Computed values

Task: estimate the r2SCAN result for germanium oxide (Ama2, orthorhombic) (T = 300 K).
Answer: isochoric heat capacity 1.78 MJ/(m³ K)

Q: What does r2SCAN give for strontium sulphate (P2₁/c, monoclinic) (T = 300 K)?
A: The isochoric heat capacity is 2.09 MJ/(m³ K).

Task: estimate the r2SCAN result for SrCoN₃ (C2/m, monoclinic) (T = 300 K).
Answer: isochoric heat capacity 1.89 MJ/(m³ K)